{"compound": "InAu2Mn", "space_group": "Pmmm", "method": "HSE03", "net moment [μB per formula unit]": 0.00}
{"compound": "Co3Rh4Cd", "space_group": "P4/mmm", "method": "DFT (r2SCAN)", "net moment [μB per formula unit]": 10.57}
{"compound": "infinite-layer FeSrO2", "space_group": "P4/mmm", "method": "DFT (r2SCAN)", "magnetic moment [μB per formula unit]": 0.00}
{"compound": "FeKI4", "space_group": "P-4", "method": "r²SCAN50", "net magnetic moment per formula unit [μB]": 0.00}
{"compound": "C3O3N3Cl3", "space_group": "R32", "method": "r²SCAN+D4", "net magnetic moment [μB/formula unit]": 0.00}
{"compound": "Fe2CaBa3O9", "space_group": "P6_3/mmc", "method": "r²SCAN+U", "magnetic moment per formula unit [μB]": 0.00}
{"compound": "Rh4Co2In2BC", "space_group": "I4/mmm", "method": "hybrid DFT (HSE06)", "remark": "another spin order may be lower", "total magnetic moment [μB per formula unit]": 3.33}
{"compound": "ZrPbO3", "space_group": "Amm2", "method": "DFT (r2SCAN)", "total spin moment [μB per formula unit]": 0.00}
{"compound": "Y3Co8Ga", "space_group": "R3m", "method": "DFT (r2SCAN)", "net moment [μB/formula unit]": 10.87}
{"compound": "CaSb2Te4", "space_group": "R-3m", "method": "HSE06+D3", "net magnetic moment [μB/formula unit]": 0.00}
{"compound": "Al2Pt2CoCrTi2", "space_group": "Pmmm", "method": "DFT (PBEsol)", "remark": "another spin order may be lower", "total spin moment per formula unit [μB]": 0.63}
{"compound": "FeBiO4", "space_group": "Cmmm", "method": "DFT (r2SCAN)", "remark": "other calculations of this phase find no net moment", "magnetic moment per formula unit [μB]": 4.95}